First-principles data

* YZrFe8B2 in P6/mmm: r2SCAN reflectivity at 450 nm 54 %, reflectivity at 550 nm 55 %, reflectivity at 633 nm 58 %, reflectivity at 650 nm 58 %
* Mg2Zr2Pt3 in R3m: r2SCAN reflectivity at 450 nm 47 %, reflectivity at 550 nm 49 %, reflectivity at 633 nm 52 %, reflectivity at 650 nm 53 %
* MgPd2Al in P4/mmm: r2SCAN reflectivity at 450 nm 32 %, reflectivity at 550 nm 59 %, reflectivity at 633 nm 80 %, reflectivity at 650 nm 83 %
* Sr3Ga2Sn4 in C2/m: r2SCAN reflectivity at 450 nm 57 %, reflectivity at 550 nm 52 %, reflectivity at 633 nm 52 %, reflectivity at 650 nm 52 %